DFT results

With HSE06, we obtain for Cu2Al (No. 164) a volume of the conventional unit cell (6 atoms) of 76.19 Å³ and a volume per atom of 12.70 Å³.
Calculations on CsCl-type ScSb with PET-OMat-S (machine-learned potential) yield a cell volume of 47.69 Å³ and a number of atoms in the cell of 2.
Calculations on AgY2AsTe2 (I-4m2) with PET-MAD-S 1.6 (machine-learned potential) yield a cell volume V (Z = 2) of 427.6 Å³.
Calculations on InGaO3 (R-3) with PBEsol yield a unit cell volume (hexagonal axes, 30 atoms) of 335.9 Å³.
Calculations on AgNi2Cu3 (No. 191) with r2SCAN+rVV10 yield a volume of the conventional unit cell (6 atoms) of 76.29 Å³ and a volume per atom of 12.71 Å³.
Calculations on Hf2VN3 (No. 71) with HSE06 yield a unit cell volume (Z = 2) of 132.6 Å³ and a volume per atom of 11.05 Å³.
With r2SCAN, we obtain for RbHgScF6 (No. 149) a unit cell volume (Z = 1) of 172.9 Å³ and a volume per atom of 19.22 Å³.
With MACE-MPA-0 (machine-learned potential), we obtain for GeAl2ZrO6 (P-3m1) (remark: doubtful: it relaxed to a cell whose proportions differ from the given one's by over 8%) a cell volume V (10 atoms) of 110.5 Å³ and a volume per atom of 11.05 Å³.